Na₂GaH₅ (sodium gallium hydride) (P4/mmm, #123) was studied in AM05 (remark: doubtful: the gap is so narrow that the bands may be inverted), where its mean electron effective mass equals 0.38 electron masses.

LiNbO3-type ZnGeO₃ was studied in PET-OMAD-S (machine-learned potential), where its energy relative to the R-3 structure equals 59.71 meV/atom.

Within r²SCAN+rVV10, the fcc Pt (111)/rhombohedral SmSI (0001) interface is found to have a shortest distance across of 2.80 Å and an interface dipole of 1.35 eV.

Within r²SCAN, the In-Sn compound In₅Sn (C2/m, #12) is found to have an interband ε2 (0.5 eV) of 109, an interband ε2 (0.75 eV) of 38, an interband ε2 (1 eV) of 25, an interband ε2 (1.25 eV) of 24, an interband ε2 (1.5 eV) of 32 and an interband ε2 (2 eV) of 23.

Within r²SCAN, LaGa₄Am₃O₁₂ (lanthanum gallium americium oxide) (Pm, #6) is found to have a sizes of spin moments (with spin-orbit coupling, Am) of 5.29 μB and a net spin moment (with spin-orbit coupling) of 17.50 μB per formula unit.

Pb₂CrF₇ (lead chromium fluoride) (P2₁/c, #14) was studied in r²SCAN+U, where its net magnetic moment equals 0.30 μB per atom.

The (100) face of RbBaBr₃ (rubidium barium bromide) (Pmmn, #59) (12.2 Å thick film) was studied in MACE-MPA-0 (machine-learned potential), where its surface energy equals 0.21 J/m².

Sr₂CuTiSe₅ (strontium copper titanium selenide) (Cmc2₁, #36) was studied in r²SCAN, where its states at the Fermi level equals 0.45 per eV per atom.

C₂₆H₁₂Br₄FeO₂S₁₂ (C2/c, #15) (+2% (001) biaxial strain, out-of-plane dimension fixed) was studied in rVV10, where its net magnetic moment equals 0.09 μB per atom.

Within r²SCAN, SrCa₃N₂Br₂ (Pm, #6) is found to have a field gradient Vzz (Sr) of -1.35 ×10²¹ V/m², a field gradient's asymmetry (Sr) of 0.84, a quadrupole coupling size (Sr) of 9.97 MHz and a highest NQR line (Sr) of 1.56 MHz.

Within HSE06 + SOC, p-type conduction in Ba-Mg-Bi compound Ba₂MgBi₂ (Ibam, #72) is found to have a Seebeck coefficient at 600 K (doping 1e+18 per cm³) of 451 μV/K, a Seebeck coefficient at 600 K (doping 1e+19 per cm³) of 348 μV/K, a Seebeck coefficient at 600 K (doping 1e+20 per cm³) of 175 μV/K and a Seebeck coefficient at 600 K (doping 1e+21 per cm³) of 57 μV/K.

CaAcBiTe (calcium actinium bismuth telluride) (R3m, #160) was studied in r²SCAN+rVV10, where its energy above hull equals 70 meV/atom, its cohesive energy equals 4.31 eV/atom, its density equals 6.84 g/cm³ and its formation energy with spin-orbit coupling equals -1.526 eV/atom.